First-principles data

Formula, Symmetry, Functional, Remark, Magnetic moment per formula unit [μB]
FeSi3, "P4/nmm, #129", DFT-r2SCAN, the magnetic order is undecided, 0.00
Br3CsMn, "P63/mmc, #194", Hartree-Fock, not the ground state, 5.0